Computed values

[r²SCAN] Y2CF (P-3m1): total spin moment = 0.00 μB/formula unit
[r²SCAN] Ca2Zn(PO4)2 (P-1): total spin moment per formula unit = 0.00 μB
[r²SCAN] Ho8Th (I4/mmm) (remark: 4f moments left out): total magnetic moment = 0.00 μB/formula unit
[r²SCAN] AgCuZnSnSe4 (I-4): total magnetic moment = 0.00 μB/formula unit